DFT results

- YSe2 [P4/nmm]: r2SCAN net moment 0.00 μB/formula unit
- LuNiIrB [P1]: r2SCAN net moment 0.00 μB/formula unit
- Li$_2$ZrTe$_3$ [C2/m]: BEEF-vdW net moment 0.00 μB/formula unit
- MnFe [Pm$\bar{3}$m]: LDA (remark: other calculations of this phase find no net moment) net moment 2.93 μB/formula unit
- Li$_2$CoI$_2$Cl$_2$ [Cmmm]: r2SCAN+rVV10 net moment 0.00 μB/formula unit
- PbGe$_2$Br$_6$ [P$\bar{3}$1m]: r2SCAN+rVV10 net moment 0.00 μB/formula unit
- MgMnTa$_2$Se$_6$ [P$\bar{1}$]: r2SCAN+rVV10 net moment 1.49 μB/formula unit
- CuBe2Ta3N3 [P3m1]: r2SCAN net moment 0.00 μB/formula unit
- Y3RuO7 [Amm2]: r2SCAN net moment 0.00 μB/formula unit
- TiRhGe [P$\bar{6}$2m]: r2SCAN net moment 0.00 μB/formula unit
- CuMgInTe$_3$ [Cm]: HSE06 net moment 0.00 μB/formula unit
- PtAl$_7$F$_{24}$ [P$\bar{1}$]: r2SCAN0 (remark: the magnetic order is undecided) net moment 1.00 μB/formula unit